DFT results

GeRu8Sn3Ti4 [No. 221] by GGA-PBEsol -> cell volume 235.1 Å³, number of atoms in the cell 16
In2NP [P-6m2] by rev-vdW-DF2 -> cell volume (4 atoms) 86.01 Å³
Mo2Se3Te3Ti [No. 8] by r²SCAN+rVV10 -> cell volume 429.3 Å³, number of formula units Z 2
RuIrNi3Al5 [P4mm] by PET-OMAD-S (machine-learned potential) -> cell volume (10 atoms) 123.8 Å³
alpha-CdO4S [No. 31] by rev-vdW-DF2 -> cell volume (12 atoms) 148.2 Å³
PdTe2 [No. 205] by PET-OMAD-S (machine-learned potential) -> cell volume 285.8 Å³, number of atoms in the cell 12
Ba5Ga2Sb [No. 140] by r²SCAN -> cell volume (Z = 4) 1300 Å³
GeAs [R-3] by r²SCAN -> cell volume (hexagonal axes) 3349 Å³, number of atoms in the cell 108